crystal & space group & method & remark & result \\
\hline
ZrNbFe4 & F-43m & BLYP & - & net magnetic moment per formula unit 5.39 μB \\
Rb$_{2}$O (rubidium(I) oxide) & Pnma & r2SCAN+rVV10 & - & magnetic moment per formula unit 0.00 μB \\
ScF$_{3}$ (scandium(III) fluoride) & P6$_{3}$/mmc & r2SCAN+rVV10 & - & net moment 0.00 μB per formula unit \\
Mg$_{2}$Pd$_{5}$Hg$_{2}$Cd & P4/mmm & r2SCAN meta-GGA & - & magnetic moment 0.00 μB per formula unit \\
MgZn$_{2}$S$_{3}$ & Cmc2$_{1}$ & r2SCAN+rVV10 & - & net moment 0.00 μB per formula unit \\
CaIr$_{2}$O$_{6}$ & P$\bar{3}$1m & r2SCAN meta-GGA & other calculations of this phase find no net moment & total magnetic moment per formula unit 3.99 μB \\
Cd$_{2}$Mn$_{3}$O$_{8}$ & C2/m & GGA-PBE & - & total magnetic moment 0.00 μB per formula unit \\
Y$_{4}$CuS$_{3}$ & Pm$\bar{3}$m & HSE06 hybrid DFT & - & magnetic moment 1.34 μB per formula unit \\
CsCo$_{2}$MnBr$_{8}$ & R$\bar{3}$ & r2SCAN+U+rVV10 & - & magnetic moment 2.00 μB per formula unit \\
KVHSe$_{2}$O$_{7}$ & P2$_{1}$/m & r2SCAN+U & - & total spin moment 0.00 μB/formula unit \\
Na$_{2}$NpF$_{6}$ & P321 & r2SCAN+U & - & total magnetic moment 0.00 μB per formula unit \\
Ba$_{2}$OTe & R$\bar{3}$m & r2SCAN+rVV10 & - & magnetic moment per formula unit 0.00 μB \\
Hg$_{3}$SeS$_{3}$ & P$\bar{1}$ & r2SCAN+rVV10 & - & net magnetic moment 0.00 μB/formula unit \\
LaTh$_{2}$O$_{4}$N & Cm & r2SCAN meta-GGA & - & total magnetic moment 0.00 μB per formula unit \\
MnCo$_{2}$Ga$_{3}$ & P4/mmm & GGA-PBEsol & other calculations of this phase find no net moment & net moment 2.33 μB/formula unit \\
LiZr$_{2}$RhIrCuSn$_{2}$ & R3m & r2SCAN+rVV10 & - & magnetic moment per formula unit 0.00 μB \\
RbK3Si4 & P-43n, No. 218 & LAK & - & net magnetic moment 0.00 μB/formula unit \\
Mo$_{2}$AlCo$_{5}$ & Amm2 & HSE06 hybrid DFT & another spin order may be lower & net magnetic moment 8.76 μB per formula unit \\
Na$_{2}$CuP & Cmcm & r2SCAN meta-GGA & - & net moment 0.00 μB per formula unit \\
W$_{2}$TeSe$_{2}$S & P3m1 & r2SCAN+rVV10 & - & net moment per formula unit 0.00 μB \\
Ca$_{2}$Mo$_{3}$O$_{8}$ & R3m & r2SCAN meta-GGA & - & magnetic moment per formula unit 0.00 μB \\
Sr2TiRuO6 & Fm-3m & TM & - & magnetic moment 2.0 μB per formula unit \\
NiMnV$_{2}$O$_{7}$ & C2 & GGA-PBEsol & other calculations of this phase find no net moment & magnetic moment 6.86 μB/formula unit \\
MgCrBr$_{6}$ & R$\bar{3}$ & OFR2 & another spin order may be lower & net magnetic moment per formula unit 2.03 μB \\